DFT results

r2SCAN+rVV10 gives Y4SiTe3 [Cmmm] a Te 5p orbital occupancy per atom of 4.6 and an E$_F$-referenced center of mass of the occupied Te 5p partial DOS of -4.22 eV.
r2SCAN predicts that Ra2ThTiO6 [Fm-3m] has an O 2p orbital occupancy per atom of 5.0 and a centroid of the occupied O 2p PDOS (E$_{VBM}$ = 0) of -1.64 eV.
r2SCAN predicts that Ga$_2$InZn$_6$ [P4/mmm, no. 123] has a Zn 3d orbital occupancy per atom of 10, an E$_F$-referenced center of mass of the occupied Zn 3d partial DOS of -7.85 eV, an In 5s orbital occupancy per atom of 1.3, an E$_F$-referenced center of mass of the occupied In 5s partial DOS of -4.20 eV, an In 5p orbital occupancy per atom of 1.6 and an E$_F$-referenced center of mass of the occupied In 5p partial DOS of -4.62 eV.
r2SCAN predicts that Pd7CuAu4 [P-1] has a Pd 4d orbital occupancy per atom of 9.4, an E$_F$-referenced center of mass of the occupied Pd 4d partial DOS of -2.15 eV, a Cu 3d orbital occupancy per atom of 9.8, an E$_F$-referenced center of mass of the occupied Cu 3d partial DOS of -1.72 eV, an Au 5d orbital occupancy per atom of 9.7 and an E$_F$-referenced center of mass of the occupied Au 5d partial DOS of -4.00 eV.
r2SCAN+rVV10 gives C$_5$H$_8$N$_4$O$_3$ [P2$_1$, no. 4] a N 2p orbital occupancy per atom of 3.2 and a centroid of the occupied N 2p PDOS (E$_{VBM}$ = 0) of -6.49 eV.
r2SCAN gives Nb2FeIn [P4/mmm] an In 5p orbital occupancy per atom of 2.3 and an E$_F$-referenced center of mass of the occupied In 5p partial DOS of -3.15 eV.
r2SCAN+rVV10 gives C15H8Cl5NO [P-1] a C 2p orbital occupancy per atom of 2.6, a centroid of the occupied C 2p PDOS (E$_{VBM}$ = 0) of -5.33 eV, a H 1s orbital occupancy per atom of 0.7, a centroid of the occupied H 1s PDOS (E$_{VBM}$ = 0) of -5.52 eV, an O 2p orbital occupancy per atom of 4.2 and a centroid of the occupied O 2p PDOS (E$_{VBM}$ = 0) of -4.45 eV.
r2SCAN gives Nb$_3$Ti$_2$Hf [P$\bar{1}$, no. 2] a Hf 5d orbital occupancy per atom of 3.0, an E$_F$-referenced center of mass of the occupied Hf 5d partial DOS of -1.58 eV, a Ti 3d orbital occupancy per atom of 2.8, an E$_F$-referenced center of mass of the occupied Ti 3d partial DOS of -1.20 eV, a Nb 4d orbital occupancy per atom of 4.4 and an E$_F$-referenced center of mass of the occupied Nb 4d partial DOS of -1.59 eV.
r2SCAN+U gives RuNiLa$_2$O$_6$ [R$\bar{3}$, no. 148] a Ru 4d orbital occupancy per atom of 5.9, a centroid of the occupied Ru 4d PDOS (E$_{VBM}$ = 0) of -3.89 eV, an O 2p orbital occupancy per atom of 4.9 and a centroid of the occupied O 2p PDOS (E$_{VBM}$ = 0) of -4.00 eV.
r2SCAN gives NpPtMgO$_6$ [P$\bar{3}$1c, no. 163] an O 2p orbital occupancy per atom of 4.7 and a centroid of the occupied O 2p PDOS (E$_{VBM}$ = 0) of -3.01 eV.
r2SCAN+rVV10 predicts that AuSnAsTe3 [P21/m] has a Te 5p orbital occupancy per atom of 4.2 and a centroid of the occupied Te 5p PDOS (E$_{VBM}$ = 0) of -2.78 eV.
r2SCAN+rVV10 predicts that SiSe$_2$F$_5$ [C2/m, no. 12] has a Si 3p orbital occupancy per atom of 0.6, an E$_F$-referenced center of mass of the occupied Si 3p partial DOS of -7.30 eV, a Se 4p orbital occupancy per atom of 3.4, an E$_F$-referenced center of mass of the occupied Se 4p partial DOS of -3.60 eV, a F 2p orbital occupancy per atom of 5.6 and an E$_F$-referenced center of mass of the occupied F 2p partial DOS of -4.81 eV.
r2SCAN predicts that Li$_3$N$_2$H$_4$I [Cmc2$_1$, no. 36] has a N 2p orbital occupancy per atom of 4.6, a centroid of the occupied N 2p PDOS (E$_{VBM}$ = 0) of -2.58 eV, a H 1s orbital occupancy per atom of 0.4, a centroid of the occupied H 1s PDOS (E$_{VBM}$ = 0) of -5.34 eV, an I 5p orbital occupancy per atom of 5.6 and a centroid of the occupied I 5p PDOS (E$_{VBM}$ = 0) of -1.29 eV.
r2SCAN predicts that Rh$_2$Ca$_2$AsP [Pmc2$_1$, no. 26] has a Rh 4d orbital occupancy per atom of 8.6, an E$_F$-referenced center of mass of the occupied Rh 4d partial DOS of -2.50 eV, an As 4s orbital occupancy per atom of 1.7, an E$_F$-referenced center of mass of the occupied As 4s partial DOS of -11.00 eV, an As 4p orbital occupancy per atom of 4.2 and an E$_F$-referenced center of mass of the occupied As 4p partial DOS of -2.92 eV.
r2SCAN gives AgPt$_2$Ir [R$\bar{3}$m, no. 166] an Ir 5d orbital occupancy per atom of 7.9, an E$_F$-referenced center of mass of the occupied Ir 5d partial DOS of -3.48 eV, a Pt 5d orbital occupancy per atom of 9.0, an E$_F$-referenced center of mass of the occupied Pt 5d partial DOS of -3.50 eV, an Ag 4d orbital occupancy per atom of 9.8 and an E$_F$-referenced center of mass of the occupied Ag 4d partial DOS of -4.56 eV.
r2SCAN+U gives Rb3Sr2NpO6 [C2/m] a Rb 4p orbital occupancy per atom of 5.9, a centroid of the occupied Rb 4p PDOS (E$_{VBM}$ = 0) of -11.52 eV, a Np 6d orbital occupancy per atom of 1.7, a centroid of the occupied Np 6d PDOS (E$_{VBM}$ = 0) of -3.46 eV, a Np 5f orbital occupancy per atom of 3.6 and a centroid of the occupied Np 5f PDOS (E$_{VBM}$ = 0) of -1.60 eV.
r2SCAN+rVV10 predicts that CaCdI4 [C2/m] has a Cd 4d orbital occupancy per atom of 10, a centroid of the occupied Cd 4d PDOS (E$_{VBM}$ = 0) of -7.61 eV, an I 5p orbital occupancy per atom of 5.6 and a centroid of the occupied I 5p PDOS (E$_{VBM}$ = 0) of -1.28 eV.
r2SCAN gives Ga$_3$CuSc$_2$ [Pmm2, no. 25] a Sc 3d orbital occupancy per atom of 1.9, an E$_F$-referenced center of mass of the occupied Sc 3d partial DOS of -1.90 eV, a Cu 3d orbital occupancy per atom of 9.7, an E$_F$-referenced center of mass of the occupied Cu 3d partial DOS of -3.40 eV, a Ga 4s orbital occupancy per atom of 1.1 and an E$_F$-referenced center of mass of the occupied Ga 4s partial DOS of -7.02 eV.
r2SCAN gives PaCe$_2$S$_6$ [Immm, no. 71] a Ce 5d orbital occupancy per atom of 1.9, a Ce 4f orbital occupancy per atom of 1.1, an E$_F$-referenced center of mass of the occupied Ce 4f partial DOS of -0.93 eV, a Pa 6d orbital occupancy per atom of 2.6, a Pa 5f orbital occupancy per atom of 1.7 and an E$_F$-referenced center of mass of the occupied Pa 5f partial DOS of -2.14 eV.
r2SCAN predicts that CoTa$_4$Ge [P4/mcc, no. 124] has a Ge 4p orbital occupancy per atom of 3.0 and an E$_F$-referenced center of mass of the occupied Ge 4p partial DOS of -4.25 eV.
r2SCAN gives NbBa$_2$F$_8$ [Cm, no. 8] a Ba 5p orbital occupancy per atom of 5.9, a centroid of the occupied Ba 5p PDOS (E$_{VBM}$ = 0) of -12.69 eV, a Nb 4d orbital occupancy per atom of 2.5, a centroid of the occupied Nb 4d PDOS (E$_{VBM}$ = 0) of -5.52 eV, a F 2p orbital occupancy per atom of 5.6 and a centroid of the occupied F 2p PDOS (E$_{VBM}$ = 0) of -5.87 eV.
r2SCAN predicts that Ir$_3$FeZr$_2$Si$_4$ [P$\bar{4}$m2, no. 115] has a Si 3p orbital occupancy per atom of 2.9 and an E$_F$-referenced center of mass of the occupied Si 3p partial DOS of -4.36 eV.
r2SCAN predicts that Fe$_2$Y$_3$Si$_3$ [Cmcm, no. 63] has an Y 4d orbital occupancy per atom of 2.2, an E$_F$-referenced center of mass of the occupied Y 4d partial DOS of -2.24 eV, a Fe 3d orbital occupancy per atom of 6.8, an E$_F$-referenced center of mass of the occupied Fe 3d partial DOS of -2.40 eV, a Si 3p orbital occupancy per atom of 3.2 and an E$_F$-referenced center of mass of the occupied Si 3p partial DOS of -2.73 eV.
r2SCAN predicts that ScAsO3 [C2/c] has a Sc 3d orbital occupancy per atom of 1.1, a centroid of the occupied Sc 3d PDOS (E$_{VBM}$ = 0) of -3.25 eV, an As 4s orbital occupancy per atom of 1.4, a centroid of the occupied As 4s PDOS (E$_{VBM}$ = 0) of -6.55 eV, an As 4p orbital occupancy per atom of 1.7 and a centroid of the occupied As 4p PDOS (E$_{VBM}$ = 0) of -3.57 eV.
r2SCAN predicts that Al$_2$Pd$_5$La [Immm, no. 71] has a La 5d orbital occupancy per atom of 1.9, an E$_F$-referenced center of mass of the occupied La 5d partial DOS of -2.63 eV, a La 4f orbital occupancy per atom of 0.2, an E$_F$-referenced center of mass of the occupied La 4f partial DOS of -2.28 eV, a Pd 4d orbital occupancy per atom of 9.3 and an E$_F$-referenced center of mass of the occupied Pd 4d partial DOS of -3.37 eV.
r2SCAN gives D022 Ga$_3$Nb a Nb 4d orbital occupancy per atom of 4.6, an E$_F$-referenced center of mass of the occupied Nb 4d partial DOS of -2.66 eV, a Ga 4s orbital occupancy per atom of 1.0, an E$_F$-referenced center of mass of the occupied Ga 4s partial DOS of -7.13 eV, a Ga 4p orbital occupancy per atom of 2.0 and an E$_F$-referenced center of mass of the occupied Ga 4p partial DOS of -4.49 eV.
r2SCAN predicts that Ga$_3$IrSr [Cmcm, no. 63] has an Ir 5d orbital occupancy per atom of 8.2, an E$_F$-referenced center of mass of the occupied Ir 5d partial DOS of -2.41 eV, a Ga 4s orbital occupancy per atom of 1.2, an E$_F$-referenced center of mass of the occupied Ga 4s partial DOS of -6.25 eV, a Ga 4p orbital occupancy per atom of 2.2 and an E$_F$-referenced center of mass of the occupied Ga 4p partial DOS of -3.02 eV.
r2SCAN predicts that In$_2$PtLa$_8$ [C2/m, no. 12] has a La 5d orbital occupancy per atom of 2.3, an E$_F$-referenced center of mass of the occupied La 5d partial DOS of -1.36 eV, a La 4f orbital occupancy per atom of 0.1, an E$_F$-referenced center of mass of the occupied La 4f partial DOS of -1.08 eV, a Pt 5d orbital occupancy per atom of 8.8 and an E$_F$-referenced center of mass of the occupied Pt 5d partial DOS of -3.72 eV.
r2SCAN+rVV10 predicts that C22H12S2 [P1] has a C 2p orbital occupancy per atom of 3.0, a H 1s orbital occupancy per atom of 0.7, a centroid of the occupied H 1s PDOS (E$_{VBM}$ = 0) of -6.77 eV, a S 3p orbital occupancy per atom of 3.9 and a centroid of the occupied S 3p PDOS (E$_{VBM}$ = 0) of -4.46 eV.
r2SCAN+rVV10 gives Na$_2$Sb$_5$O$_3$S$_2$C$_2$N$_2$F$_9$ [P$\bar{1}$, no. 2] a Sb 5s orbital occupancy per atom of 1.6, a centroid of the occupied Sb 5s PDOS (E$_{VBM}$ = 0) of -6.31 eV, a Sb 5p orbital occupancy per atom of 1.4, a centroid of the occupied Sb 5p PDOS (E$_{VBM}$ = 0) of -4.36 eV, a C 2p orbital occupancy per atom of 2.1 and a centroid of the occupied C 2p PDOS (E$_{VBM}$ = 0) of -4.31 eV.
r2SCAN+U gives Na2Cu(NO3)4 [P21/c] a Cu 3d orbital occupancy per atom of 9.2, a centroid of the occupied Cu 3d PDOS (E$_{VBM}$ = 0) of -3.43 eV, a N 2p orbital occupancy per atom of 1.8, a centroid of the occupied N 2p PDOS (E$_{VBM}$ = 0) of -8.03 eV, an O 2p orbital occupancy per atom of 4.5 and a centroid of the occupied O 2p PDOS (E$_{VBM}$ = 0) of -3.48 eV.
r2SCAN+U predicts that Na$_2$CrAsO$_7$C [P2$_1$/m, no. 11] has a Cr 3d orbital occupancy per atom of 4.1, a centroid of the occupied Cr 3d PDOS (E$_{VBM}$ = 0) of -1.81 eV, a C 2p orbital occupancy per atom of 1.4, a centroid of the occupied C 2p PDOS (E$_{VBM}$ = 0) of -6.12 eV, an As 4s orbital occupancy per atom of 0.5 and a centroid of the occupied As 4s PDOS (E$_{VBM}$ = 0) of -9.01 eV.